Simulation summary

r²SCAN predicts that tetragonal Sr₂Pt₄SnGeSi₂ (#115) (at 4 GPa) has a relative change in volume ΔV/V0 of -3.108 %.